MgZn2-type Tc2Sc
functional: r²SCAN
width of the hyperbolic range of photon energy: 0.00 eV
chroma C*: 5
lightness L*: 83.7
redness a*: 2
yellowness b*: 5
least plasma energy over polarisations: 4.33 eV

Nb4CN3 (Amm2)
functional: SevenNet-l3i5 (machine-learned potential)
remark: without LO-TO splitting
highest zone-center phonon: 640 cm-1

PdY7Br12 (R-3)
functional: HSE06
calculated band gap: 0.52 eV

ZnY2O4 (C2/m), at 300 K
functional: r²SCAN
frequency below which heat is carried (50%): 97 cm-1
frequency below which heat is carried (90%): 335 cm-1

Ru5Ta2MgB2 (P4/mbm)
functional: r²SCAN
mean Bader charge (Mg): 1.57 e
mean Bader charge (Ta): 1.46 e
mean Bader charge (Ru): -0.80 e
mean Bader charge (B): -0.25 e

RhCu4Zn5 (P4/mmm)
functional: r²SCAN
plasma frequency: 6.93 eV
rms Fermi velocity: 9.55 ×10⁵ m/s
resistivity times mean free path: 10.4 ×10⁻¹⁶ Ω m²
lowest plasma frequency: 5.47 eV
highest plasma frequency: 7.56 eV
resistivity times mean free path along best axis: 8.84 ×10⁻¹⁶ Ω m²

C3H6AuIN2S (P21/c)
functional: r2SCAN+rVV10
formation energy: -0.15 eV/atom

CaZn3O4 (Cm)
functional: r²SCAN
field gradient Vzz (Ca): -2.07 ×10²¹ V/m²
field gradient's asymmetry (Ca): 0.27
quadrupole coupling size (Ca): 2.04 MHz
highest NQR line (Ca): 0.434 MHz

Fe2Sr2OSe2F2 (I4/mmm), (100) facet, 6.0 Å film
functional: PBEsol
work function: 3.81 eV

NdRbO2 (R-3m), at 600 K
functional: r²SCAN
lattice thermal conductivity (a): 3.2 W/(m K)
lattice thermal conductivity (b): 3.2 W/(m K)
lattice thermal conductivity (c): 1.4 W/(m K)

HfGeO4 (P21212), (001) surface, 11.0 Å film
functional: PBEsol
surface electron affinity: 2.29 eV

AuSc (Cmcm)
functional: r²SCAN
unscreened plasma energy of free electrons: 3.68 eV
least unscreened plasma energy over polarisations: 3.00 eV
lowest plasmon: 12.09 eV
plasmonic quality −ε1/ε2 at 633 nm: 0.68
sunlight absorbed by an opaque piece: 40 %
daylight through a 10 nm film: 39 %

kesterite CZTS
functional: r²SCAN
mean static permittivity: 11.9
mean polar phonon: 36 meV
mean phonon: 24 meV

Mn5Y2B4 (Fmmm)
functional: r²SCAN
electrons per atom (filled shells, Y 4d): 2.0
band centre from the Fermi level (filled shells, Y 4d): -2.77 eV
electrons per atom (filled shells, Mn 3d): 5.8
band centre from the Fermi level (filled shells, Mn 3d): -2.45 eV
electrons per atom (filled shells, B 2p): 2.7
band centre from the Fermi level (filled shells, B 2p): -3.21 eV

indium monosulfide (R3m), at 600 K
functional: r2SCAN+rVV10
cubic forces at classical thermal displacements percent of harmonic: 27
four phonon percent of heat carrying phonons scattering: 22
tunnelling percent of conductivity: 1

Pbcm CaNb2O4(100) on I-4 Hg2GeSe4(001)
functional: r2SCAN+rVV10
work of separation: 1.38 J/m²
shortest distance across: 2.64 Å
interface dipole: -0.243 eV

CdMgS2 (P3m1), -3% uniaxial strain along [1-100]
functional: PBEsol
remark: without LO-TO splitting
highest zone-center phonon: 334 cm-1

ZrAcSbO6 (P-31c)
functional: r²SCAN
mean Bader charge (Ac): 2.42 e
mean Bader charge (Zr): 2.67 e
mean Bader charge (Sb): 3.06 e
mean Bader charge (O): -1.36 e

Mo2WS3Te3 (Cm), 2D sheet, 2 layers
functional: r2SCAN+D3(BJ)
cleavage energy: 0.65 J/m2

VNaK2F6 (R-3m)
functional: r2SCAN+U
density: 3.10 g/cm³

AlPd6Ba2As (R-3m)
functional: r²SCAN
interband ε2 (0.5 eV): 24
interband ε2 (0.75 eV): 32
interband ε2 (1 eV): 33
interband ε2 (1.25 eV): 28
interband ε2 (1.5 eV): 22
interband ε2 (2 eV): 17

Ti3Sc (Pmm2)
functional: r²SCAN
largest spin moment within a sphere: 0.47 μB

monolayer antimonene stacked on monolayer BiClTe
functional: HSE06 with r2SCAN's spin-orbit shift
calculated upper sheet's gap: 1.47 eV

Au4Sr (I4/mmm)
functional: r²SCAN
states at Fermi level with spin-orbit coupling: 0.27 per eV per atom

RbCaUBr6 (P-31c)
functional: r2SCAN+U
sizes of spin moments (with spin-orbit coupling, U): 2.68 μB
net spin moment (with spin-orbit coupling): 2.90 μB per formula unit

CeHO (P4/nmm)
functional: r²SCAN
calculated whole band gap of the insulating spin: 2.85 eV

In3SnBi2 (C2/c)
functional: r2SCAN+rVV10
permittivity at 633 nm (ε1): -24
permittivity at 633 nm (ε2): 33

Sn2PdMg (P21/m)
functional: r²SCAN
states at the Fermi level per eV per atom of its element (Pd 4d): 0.18
states at the Fermi level per eV per atom of its element (Sn 5s): 0.12
states at the Fermi level per eV per atom of its element (Sn 5p): 0.29

Ga2Ru4MnCr (P4/mmm)
functional: r2SCAN with spin–orbit coupling
magnetic anisotropy constant: 0.085 MJ/m³
magnetic anisotropy energy: 0.028 meV per magnetic atom

Ga2CaAs2O7 (R32)
functional: r²SCAN
remark: signs depend on the cell's orientation
piezoelectric stress coefficient (e11): 0.01 C/m²
piezoelectric stress coefficient (e14): 0.05 C/m²

LaMgPdGe2 (I-4m2), (001) surface, ending in MgPd over Ge
functional: r²SCAN
work function: 3.89 eV

Zn2NaBO4 (I-42m)
functional: r2SCAN shifted to the HSE06 gap
onset of direct absorption at 1 per μm: 4.63 eV
calculated onset above band gap: 0.25 eV
onset of direct absorption at 10 per μm: 5.51 eV
direct absorption at 589 nm: 0.00 per μm
efficiency of an ideal solar cell 0.5 μm thick by direct absorption: 0.0 %